Simulation summary

crystal & symmetry & method & color coordinate L* & a* & colour coordinate b* & metric chroma C*_ab \\
\hline
Hf2Ni3Cu4 & C2/m & r2SCAN & 80 & 2 & 4 & 4 \\